[r2SCAN meta-GGA] As3Ba2FMn2 (Imm2, orthorhombic): net spin moment = 0.00 μ_B/atom
[r²SCAN+rVV10] C4Cl2Hg2N4Zn3 (Cm, monoclinic): net spin moment = 0.00 μ_B/atom
[HSEsol] ClIZr (Pnma, orthorhombic): net spin moment = 0.00 μ_B/atom
[r²SCAN+rVV10] rock-salt LaSb (Fm-3m, cubic): net spin moment = 0.00 μ_B/atom
[r²SCAN+rVV10] SrAu4 (Cmmm): net spin moment = 0.00 μ_B/atom
[r2SCAN meta-GGA] IrP2 (Pa-3): net spin moment = 0.00 μ_B/atom
[r2SCAN meta-GGA] Pb2Rh (I4/mmm, tetragonal): net spin moment = 0.14 μ_B/atom
[r2SCAN meta-GGA] Mg12Ni2Pb3 (I4/mmm, tetragonal): net spin moment = 0.00 μ_B/atom
[r2SCAN meta-GGA] Sc2CoCuSn2 (P3m1): net spin moment = 0.00 μ_B/atom
[r2SCAN meta-GGA] CdGdPt (P-62m, hexagonal): net spin moment = 2.49 μ_B/atom
[r2SCAN meta-GGA] CuF3Fr (C2, monoclinic): net spin moment = 0.00 μ_B/atom
[r2SCAN meta-GGA] GdHfB8 (Cmmm): net spin moment = 0.00 μ_B/atom
[r2SCAN meta-GGA] CoNiSi (P-62m, hexagonal): net spin moment = 0.11 μ_B/atom
[r²SCAN+rVV10] As2Pt2Sr (P4/nmm, tetragonal): net spin moment = 0.00 μ_B/atom
[r2SCAN meta-GGA] La2FeSb4 (P-4m2): net spin moment = 0.00 μ_B/atom
[r²SCAN+U] K2CoI4 (P21): net spin moment = 0.00 μ_B/atom